Nb3Mo2ReAl2 in C2; r2SCAN; unit cell volume (Z = 2): 256.3 Å³
Hf4GeSi in P4/mcc; PBEsol; unit cell volume: 221.7 Å³; number of formula units Z: 2; volume per atom: 18.48 Å³
InGaSe2Te in R3m; PBE+D3(BJ); unit cell volume (hexagonal axes): 369.0 Å³; number of atoms in the cell: 15
nickel disilicide (NiSi2) in Fm-3m; GFN1-xTB (tight binding); unit cell volume (12 atoms): 179.7 Å³
rock-salt ZrN in Fm-3m; MACE-MPA-0 (machine-learned potential); unit cell volume: 97.95 Å³; number of atoms in the cell: 8; volume per atom: 12.24 Å³
RbZnP in P-6m2; HSE06; unit cell volume: 79.79 Å³; number of atoms in the cell: 3; volume per atom: 26.60 Å³
SrGe2Br6 in C2/m; rVV10; unit cell volume: 580.5 Å³; number of formula units Z: 2
TiNbVW in F-43m; AM05; unit cell volume: 249.0 Å³; number of atoms in the cell: 16; volume per atom: 15.56 Å³
TaCu3 in P4/mmm; r2SCAN; unit cell volume: 52.71 Å³; number of formula units Z: 1; volume per atom: 13.18 Å³
SrMgO2 in P3121; HSEsol; unit cell volume: 178.8 Å³; number of atoms in the cell: 12
Nb4VCu5 in P4/mmm; r2SCAN; unit cell volume: 143.2 Å³; number of atoms in the cell: 10
ScNiRu2C in P4/mmm; r2SCAN; unit cell volume: 63.25 Å³; number of formula units Z: 1; volume per atom: 12.65 Å³
C11H15ClN4O2 in P-1; r²SCAN+rVV10; unit cell volume (Z = 2): 576.2 Å³
scandium monoselenide (ScSe) in P-6m2; rev-vdW-DF2; unit cell volume (Z = 1): 40.82 Å³
sulfur (S) in P4_2/mnm; r²SCAN+rVV10 (remark: doubtful: the k-mesh, or the interpolation on it, may be too coarse); unit cell volume (4 atoms): 91.75 Å³; volume per atom: 22.94 Å³
Sr3Ta2O7 in I4/mmm; r2SCAN; unit cell volume (Z = 2): 334.6 Å³